{"compound": "La4Ir2F", "space_group": "Fd-3m, cubic", "method": "r2SCAN meta-GGA", "total spin magnetization with SOC [μB per formula unit]": 0.83}
{"compound": "K4Tl3Br8", "space_group": "C2/m, monoclinic", "method": "r2SCAN+rVV10", "total spin magnetization with SOC [μB per formula unit]": 0.25}
{"compound": "Sr4GeBi", "space_group": "C2/c, monoclinic", "method": "r2SCAN meta-GGA", "total spin magnetization with SOC [μB per formula unit]": 0.38}
{"compound": "LaPd4Bi", "space_group": "F-43m", "method": "r2SCAN meta-GGA", "total spin magnetization with SOC [μB per formula unit]": 0.00}